First-principles data

1. W7V [P4/mmm]: r²SCAN convex hull distance ΔE_hull 0.0 meV atom⁻¹, cohesive energy (E_coh) 7.61 eV atom⁻¹, density of states at the Fermi level 0.36 per eV per atom, band value of the electronic specific heat coefficient 6.72 mJ/(mol K²), density 17.82 g/cc, E_form (SOC) -0.050 eV atom⁻¹
2. AuSb2 [P-3m1]: r²SCAN+rVV10 convex hull distance ΔE_hull 33 meV atom⁻¹, cohesive energy (E_coh) 3.16 eV atom⁻¹, density of states at the Fermi level 0.50 per eV per atom, band value of the electronic specific heat coefficient 3.57 mJ/(mol K²), density 9.96 g/cc, E_form (SOC) -0.036 eV atom⁻¹; vs measured: AuSb2 (Pa-3): formation enthalpy -19.46 kJ/mol, or -0.06723 eV/atom (298 K); AuSb2 (aurostibite, Pa-3): density 9.91 g/cm³ (calculated from X-ray cell)
3. Ag2CuCa8 [Cm]: r²SCAN convex hull distance ΔE_hull 90 meV atom⁻¹, cohesive energy (E_coh) 2.45 eV atom⁻¹, density of states at the Fermi level 0.83 per eV per atom, band value of the electronic specific heat coefficient 21.6 mJ/(mol K²), density 2.69 g/cc
4. Al15Rh7Ti8 [Imm2]: r²SCAN convex hull distance ΔE_hull 0.0 meV atom⁻¹, cohesive energy (E_coh) 5.15 eV atom⁻¹, density of states at the Fermi level 0.54 per eV per atom, band value of the electronic specific heat coefficient 37.8 mJ/(mol K²), density 5.58 g/cc
5. SnZr2 [P6_3/mmc]: r²SCAN, harmonic, at constant volume constant-volume heat capacity at 298 K (r2SCAN, harmonic approximation) 71.4 J/(mol K)
6. CrNdGe3 [P6_3/mmc]: r²SCAN phonon contribution to the entropy (T = 50 K) 19.5 J/(mol K), phonon contribution to the entropy (T = 100 K) 62.5 J/(mol K), phonon contribution to the entropy (T = 200 K) 131.0 J/(mol K), phonon contribution to the entropy (T = 298 K) 177.0 J/(mol K), phonon contribution to the entropy (T = 600 K) 262.0 J/(mol K), phonon contribution to the entropy (T = 1000 K) 325.0 J/(mol K)
7. ordered Mg0.25Cd0.75Se [Cm]: GGA-PBEsol mean linear expansion coefficient α at room temperature 2.765 10⁻⁶/K, Grüneisen constant γ at room temperature 0.296, heat capacity at room temperature under constant pressure 47.66 J/(mol K), S at 298.15 K 81.90 J/(mol K)
8. 4H hexagonal Ag: r²SCAN convex hull distance ΔE_hull 0.0 meV atom⁻¹, cohesive energy (E_coh) 2.87 eV atom⁻¹, density of states at the Fermi level 0.26 per eV per atom, band value of the electronic specific heat coefficient 0.62 mJ/(mol K²), density 10.35 g/cc; vs measured: Ag (Fm-3m): Sommerfeld coefficient 0.645 mJ/(mol K²) (low-temperature heat capacity), density 10520 kg/m³, or 10.52 g/cm³ (293 K, 99.9% purity); Ag (fcc): cohesive energy 286 kJ/mol, or 2.96 eV per atom (heat of atomization)
9. Al5Co2(11-20) slab [R-3m], film 4.1 angstroms in thickness: PBEsol+DMFT Sommerfeld parameter γ 74.90 mJ/(mol K²)
10. InGeWO6 [P4_2nm]: r²SCAN+U phonon contribution to the entropy (T = 50 K) 7.2 J/(mol K), phonon contribution to the entropy (T = 100 K) 33.3 J/(mol K), phonon contribution to the entropy (T = 200 K) 96.3 J/(mol K), phonon contribution to the entropy (T = 298 K) 154.8 J/(mol K), phonon contribution to the entropy (T = 600 K) 286.2 J/(mol K), phonon contribution to the entropy (T = 1000 K) 394.2 J/(mol K)
11. Ag2ICl4 [C2/m]: r²SCAN+rVV10 convex hull distance ΔE_hull 58 meV atom⁻¹, cohesive energy (E_coh) 2.34 eV atom⁻¹, density of states at the Fermi level 0.71 per eV per atom, band value of the electronic specific heat coefficient 11.69 mJ/(mol K²), density 4.18 g/cc, E_form (SOC) -0.481 eV atom⁻¹
12. U4Tc7Ge6 [Im-3m]: r²SCAN convex hull distance ΔE_hull 0.0 meV atom⁻¹, cohesive energy (E_coh) 5.71 eV atom⁻¹, density of states at the Fermi level 0.50 per eV per atom, band value of the electronic specific heat coefficient 20.1 mJ/(mol K²), density 11.95 g/cc, E_form (SOC) -0.524 eV atom⁻¹